{"compound": "BiZnF5", "space_group": "No. 15", "method": "r2SCAN meta-GGA", "convex hull distance ΔE_hull [meV/atom]": 61, "cohesion energy [eV per atom]": 3.71, "D_calc [g/cm³]": 5.67, "formation energy with SOC [eV per atom]": -2.455}
{"compound": "Cs2CaPuBr6", "space_group": "No. 225", "method": "r2SCAN+rVV10", "convex hull distance ΔE_hull [meV/atom]": 29, "cohesion energy [eV per atom]": 3.70, "D_calc [g/cm³]": 4.47}
{"compound": "C22H22N6O4", "space_group": "No. 2", "method": "r2SCAN+rVV10", "convex hull distance ΔE_hull [meV/atom]": 195, "cohesion energy [eV per atom]": 5.02, "D_calc [g/cm³]": 1.51}
{"compound": "Eu2InSbO7", "space_group": "Imma", "method": "r2SCAN meta-GGA", "convex hull distance ΔE_hull [meV/atom]": 0.0, "cohesion energy [eV per atom]": 5.13, "D_calc [g/cm³]": 7.42, "formation energy with SOC [eV per atom]": -2.479}
{"compound": "Cs2La2ZrSe6", "space_group": "No. 12", "method": "r2SCAN+rVV10", "convex hull distance ΔE_hull [meV/atom]": 42, "cohesion energy [eV per atom]": 4.86, "D_calc [g/cm³]": 4.67}
{"compound": "Tc2O5F4", "space_group": "P21/c", "method": "r2SCAN+rVV10", "convex hull distance ΔE_hull [meV/atom]": 6, "cohesion energy [eV per atom]": 4.60, "D_calc [g/cm³]": 3.84}
{"compound": "Rb2CaPbSb2", "space_group": "No. 72", "method": "r2SCAN+rVV10", "convex hull distance ΔE_hull [meV/atom]": 27, "cohesion energy [eV per atom]": 2.77, "D_calc [g/cm³]": 4.57, "formation energy with SOC [eV per atom]": -0.666}
{"compound": "SrGaO(BO3)", "space_group": "No. 56", "method": "r2SCAN meta-GGA", "convex hull distance ΔE_hull [meV/atom]": 0.0, "cohesion energy [eV per atom]": 5.87, "D_calc [g/cm³]": 3.87}